Cs2CuAmCl6 [Fm-3m] by r2SCAN+rVV10 -> Fermi-level density of states g(E_F) in the presence of SOC 0.37 per eV per atom
MgIrAuZn [Pmmm] by r²SCAN -> Fermi-level density of states g(E_F) in the presence of SOC 0.25 per eV per atom
HfZn3 [Cmcm] by r²SCAN -> Fermi-level density of states g(E_F) in the presence of SOC 0.34 per eV per atom, cohesive energy with SOC 2.84 eV per atom
Pd9Sn2Te [P4/mmm] by r²SCAN -> Fermi-level density of states g(E_F) in the presence of SOC 0.40 per eV per atom
RuIr5 [Cmmm] by r²SCAN -> Fermi-level density of states g(E_F) in the presence of SOC 0.79 per eV per atom, cohesive energy with SOC 6.39 eV per atom
Ir6Ga5Al [Immm] by r²SCAN -> Fermi-level density of states g(E_F) in the presence of SOC 0.26 per eV per atom
Zr2Ti3Ir [P6_3/mmc] by r²SCAN -> Fermi-level density of states g(E_F) in the presence of SOC 0.99 per eV per atom, cohesive energy with SOC 5.72 eV per atom
La8Ir3PtTe4 [R-3m] by r2SCAN+rVV10 -> Fermi-level density of states g(E_F) in the presence of SOC 0.82 per eV per atom
CrPd6Au3 [P2_1/m] by r²SCAN -> Fermi-level density of states g(E_F) in the presence of SOC 0.88 per eV per atom
Mg7Au2Ga [P3m1] by r²SCAN -> Fermi-level density of states g(E_F) in the presence of SOC 0.35 per eV per atom
YbRu2Al10 [Cmcm] by r²SCAN -> Fermi-level density of states g(E_F) in the presence of SOC 0.56 per eV per atom
LaNb6Sn6 [P6/mmm] by r²SCAN -> Fermi-level density of states g(E_F) in the presence of SOC 0.26 per eV per atom
Ni6IrPd [P4/mmm] by r²SCAN -> Fermi-level density of states g(E_F) in the presence of SOC 1.15 per eV per atom
Li8Hg2In [R-3m] by r²SCAN -> Fermi-level density of states g(E_F) in the presence of SOC 0.33 per eV per atom
Ba3PtAu [Cmmm] by r²SCAN -> Fermi-level density of states g(E_F) in the presence of SOC 0.69 per eV per atom
Mg4AgAu [C2/m] by r²SCAN -> Fermi-level density of states g(E_F) in the presence of SOC 0.27 per eV per atom
Hf3Mo2Ga3 [P63/mcm] by r²SCAN -> Fermi-level density of states g(E_F) in the presence of SOC 0.36 per eV per atom